First-principles data

DFT-r2SCAN gives HoPtSn (P6̄2m, no. 189) a principal EFG component V_zz at the Sn site of 7.90 ×10²¹ V/m² and a tin electric field gradient (EFG) asymmetry parameter of 0.59.
DFT-r2SCAN gives MnCoSi₂ (P4/mmm, no. 123) a calculated VBM–CBM gap of 0.00 eV.
DFT-r2SCAN gives InRu₂O₆ (P3̄m1, no. 164) a formation energy from the elements of -1.23 eV per atom.
r2SCAN0 gives LaYNi2O5 (Pm) a calculated VBM–CBM gap of 4.65 eV.
DFT-r2SCAN predicts that TaIrAl₂ (P4/mmm, no. 123) has a density of states at the Fermi energy including spin-orbit interaction of 0.23 per eV per atom and an atomisation energy per atom including spin-orbit effects of 5.93 eV per atom.
revTPSS gives AuCl₃ (P2₁/c, no. 14) (remark: it relaxed far from the starting structure) a calculated E_g (direct) of 1.76 eV.
DFT-r2SCAN gives La3YCo8P8 (P4/mmm) an average La Bader charge of 1.55 e, an average Y Bader charge of 1.72 e, an average Co Bader charge of 0.06 e and an average P Bader charge of -0.86 e.
DFT-r2SCAN gives SrFe₂AsP (I4mm, no. 107) a modulus of rigidity of 38.3 GPa, an E-modulus of 95.6 GPa, a lateral contraction ratio ν of 0.25, a ρ_calc of 5.37 g/cm³, a hydrostatic bulk modulus of 62.2 GPa and a universal anisotropy of 0.44.
DFT-HSE06 predicts that K₃NaP₂O₇ (C222₁, no. 20) has a calculated E_g (direct) of 6.44 eV and a calculated fundamental gap including spin–orbit effects of 6.41 eV.
r2SCAN shifted to the HSE06 gap gives Na₄Pm₃TbS₈ (R3̄m, no. 166) a zero-frequency electronic refractive index of 2.24, a high-frequency relative permittivity of 5.01, a n at 589 nm of 2.35, an optical birefringence (λ → ∞) of 0.123, a birefringence value (Δn) at λ = 589 nm of 0.153 and an Abbe number V_d of 14.
DFT-r2SCAN predicts that YAgAu (Cmcm) has a compression modulus of 93 GPa.
DFT-r2SCAN predicts that a chemically disordered alloy of Cu₂CdSn₀.₀₈₃Ge₀.₉₁₇Se₄ (I4̄2m, no. 121) has an average volume per atom of 23.2 Å³/atom.
r2SCAN+rVV10 predicts that RbUTaS6 (P312) has a formation energy from the elements of -1.26 eV per atom.
DFT-r2SCAN predicts that Hf₂SnN MAX phase has an average Hf Bader charge of 1.50 e, an average Sn Bader charge of -1.00 e and an average N Bader charge of -2.01 e.
r2SCAN+rVV10 predicts that Cs₂U₂PuTe₆ (C2/m, no. 12) has a N_V (300 K) of 4.3e+20 per cm³, a splitting between the top valence band and the next same-spin band of 0.11 eV and an energy separation between the spin-up and spin-down valence-band maxima of 0.97 eV.
mBEEF gives InGa₂AlSe₆ (C2/c, no. 15) an electron effective mass of 0.12 m_0.
DFT-r2SCAN gives Zr₂PbO₂ (I4/mmm, no. 139) a unit cell dimension a of 3.691 Å, a length of lattice vector c of 11.97 Å, a ρ_calc of 8.582 g/cm³, a mean NN distance of 2.378 Å and a mean Zr–neighbor distance (4 nearest neighbors) of 2.173 Å.
r2SCAN+rVV10 predicts that La₃Ga₃Al (Imm2, no. 44) has an imaginary part of the interband dielectric function averaged over 800–2500 nm of 30.4, a mean absorption cross section per unit volume of a small sphere in water at wavelengths from 700 to 1350 nm of 5.7 μm² per μm³ and a mean absorption cross section per unit volume of a small sphere in water at wavelengths from 400 to 700 nm of 16.4 μm² per μm³.
DFT-r2SCAN gives Ta₂Nb₄In₃C₃ (C2/c, no. 15) a resistivity–mean free path product along the worst axis of 26.2 ×10⁻¹⁶ Ω m².
r2SCAN+rVV10 predicts that InAlSe₂ (C2/c, no. 15) has a mean atoms-in-molecules (AIM) basin volume for In of 26.7 Å³, a mean atoms-in-molecules (AIM) basin volume for Al of 6.1 Å³ and a mean atoms-in-molecules (AIM) basin volume for Se of 35.9 Å³.
DFT-r2SCAN predicts that Ca₂AlSn (P2₁/m, no. 11) has a reflectance at 450 nm of 45 %, a reflectance at 550 nm of 45 %, a reflectance at 633 nm of 47 % and a reflectance at 650 nm of 48 %.
WC predicts that MgCdBe₂Se₄ (P3m1, no. 156) has a formation energy from the elements of -0.76 eV per atom.
r2SCAN+U gives Li₂SrUF₈ (I4̄, no. 82) an average volume per atom of 13.2 Å³/atom.
DFT (LDA) predicts that BeZnSeTe (P3m1, no. 156) has a formation energy from the elements of -0.53 eV per atom.